| Compound | Space group | Method | Result |
|---|---|---|---|
| VMnIrNi | Pmmm | PET-OMat-S (machine-learned potential) | cell volume V (4 atoms) 50.04 Å³; volume per atom 12.51 Å³ |
| Ga2O3 | P63/mmc | r²SCAN | cell volume V (Z = 2) 101.9 Å³ |
| LaAsO3 | P2_1/m | HSE06 | cell volume V 141.2 Å³; number of atoms in the cell 10; volume per atom 14.12 Å³ |
| Sr2LaNbO6 | I4/m | AM05 | cell volume V (20 atoms) 303.4 Å³ |
| strontium tellurite | Ama2 | r²SCAN | cell volume V 332.4 Å³; number of atoms in the cell 20 |
| Pd3PtIn4 | Im-3m | PBEsol | cell volume V (Z = 2) 275.0 Å³ |
| NbMn | Pm-3m | SevenNet-l3i5 (machine-learned potential) | cell volume V 28.82 Å³; number of formula units Z 1 |
| Sr4Ta25O40 | P2/m | r²SCAN | cell volume V (69 atoms) 879.1 Å³ |
| Mo3Rh2Cu3 | R32 | r2SCAN+rVV10 | cell volume V (hexagonal axes) 329.6 Å³; number of atoms in the cell 24 |
| strontium orthoplumbate | P2_1/m | HSE06 | cell volume V 264.1 Å³; number of atoms in the cell 14; volume per atom 18.86 Å³ |
| AlBNP | P3m1 | PBE | cell volume V 46.49 Å³; number of formula units Z 1; volume per atom 11.62 Å³ |
| NaCu2TaSe4 | I-42m | vdW-DF-cx | cell volume V (Z = 2) 365.8 Å³ |
| Ge3Si6C | Imm2 | PBEsol | cell volume V (Z = 2) 371.1 Å³ |
| Rb2SnPbAsBi | Pm | HSE06 | cell volume V (12 atoms) 460.9 Å³ |
| CdZnSeTe | Cc | r²SCAN | cell volume V 456.2 Å³; number of formula units Z 4 |
| Hf6IrN4 | Cmcm | r²SCAN | cell volume V 603.7 Å³; number of atoms in the cell 44 |
| Y2TaTe5 | P-1 | r2SCAN+rVV10 | cell volume V (64 atoms) 2049 Å³ |
| Ti4WC2N3 | R3m | r²SCAN | cell volume V (hexagonal axes) 296.1 Å³; number of formula units Z 3 |
| Ba3LaIr2O9 | P6_3/mmc | r²SCAN | cell volume V (Z = 2) 462.3 Å³; volume per atom 15.41 Å³ |
| ScInO3 | Pm-3m | PBE | cell volume V (5 atoms) 66.66 Å³; volume per atom 13.33 Å³ |
| Cu4Hg2SnGeSe8 | Amm2 | PBEsol | cell volume V (32 atoms) 755.0 Å³; volume per atom 23.59 Å³ |
| Cr3B4 | Immm | PET-MAD-S 1.6 (machine-learned potential) | cell volume V (14 atoms) 108.9 Å³ |
| Sc6TaO12 | R-3 | PBEsol | cell volume V (hexagonal axes) 642.3 Å³; number of atoms in the cell 57 |
| Ni3Sn4 | C2/m | PET-OMAD-S (machine-learned potential) | cell volume V 244.2 Å³; number of formula units Z 2 |